Formula & Symmetry & Method & Result \\
\hline
Sr3Cu2TaO9 & P-3m1 & DFT-r2SCAN & log-log slope of magnetic moment versus volume 4.89; K 156 GPa \\
CoCr₂Ge & F-43m & DFT-r2SCAN & log-log slope of magnetic moment versus volume 1.46; K 130 GPa \\
Mn₂NbZr & P4/mmm & DFT-r2SCAN & log-log slope of magnetic moment versus volume 1.19; K 91.0 GPa \\
YSc4Zr & Amm2 & DFT-r2SCAN & log-log slope of magnetic moment versus volume 0.70; K 57.3 GPa \\
Nb₃S₈W & R3m & r2SCAN+rVV10 & log-log slope of magnetic moment versus volume 0.71; K 39.2 GPa \\
Fe3AlGe & R-3m & DFT-r2SCAN & log-log slope of magnetic moment versus volume 0.85; K 121 GPa \\
Cr₄RuV₅ & P4/mmm & DFT-r2SCAN & log-log slope of magnetic moment versus volume 5.27; K 152 GPa \\
InNY₃ & P6₃/mmc & DFT-r2SCAN & log-log slope of magnetic moment versus volume 0.07; K 71.2 GPa \\
Ca2LaMg3 & P4/mmm & DFT-r2SCAN & log-log slope of magnetic moment versus volume 0.97; K 28.5 GPa \\
Fe₈Sc₃Zn & R3m & DFT-r2SCAN & log-log slope of magnetic moment versus volume 0.87; K 120 GPa \\
Fe₃Ga₂Mn₃ & Pmmm & DFT-r2SCAN & log-log slope of magnetic moment versus volume 0.71; K 121 GPa \\
hollandite Cr₄KO₈ & - & r2SCAN+U & log-log slope of magnetic moment versus volume 0.55; K 155 GPa \\
AgAl₃Y₃ & C2/m & DFT-r2SCAN & log-log slope of magnetic moment versus volume -0.61; K 71.1 GPa \\
NbTi₃Zn₄ & Pmmm & DFT-r2SCAN & log-log slope of magnetic moment versus volume 6.15; K 131 GPa \\
FePd8Cu2 & C2/m & DFT-r2SCAN & log-log slope of magnetic moment versus volume 0.21; K 179 GPa \\
In2CrF4 & P2/m & r2SCAN+U+rVV10 & log-log slope of magnetic moment versus volume -0.03 \\
Y2FeGe2 & C2/m & DFT-r2SCAN & log-log slope of magnetic moment versus volume 0.74; K 87.7 GPa \\
Ti₅Zn & Cmmm & DFT-r2SCAN & log-log slope of magnetic moment versus volume 1.63; K 108 GPa \\
Ge₃NiPd₄Sr₂ & P-4m2 & DFT-r2SCAN & log-log slope of magnetic moment versus volume 4.44; K 94.1 GPa \\
Au₅BiMn & P4/mmm & DFT-r2SCAN & log-log slope of magnetic moment versus volume 0.22; K 106 GPa \\
BaFeMoP₂ & I-4m2 & DFT-r2SCAN & log-log slope of magnetic moment versus volume 0.36; K 83.7 GPa \\
Ga₂Ru₂Y & I4/mmm & DFT-r2SCAN & log-log slope of magnetic moment versus volume 1.36; K 140 GPa \\
B₇CoY₃ & Cmcm & DFT-r2SCAN & log-log slope of magnetic moment versus volume 5.59; K 157 GPa \\
La₅Si₂Te & I4/mcm & DFT-r2SCAN & log-log slope of magnetic moment versus volume 1.05; K 49.1 GPa \\